formula	space group	case	method	r2SCAN+U average phonon linewidth-to-frequency ratio at room temperature [%]
Pb$_{4}$HfMo$_{3}$O$_{15}$	P2$_{1}$	temperature: 300	Boltzmann equation in r²SCAN+U	12.1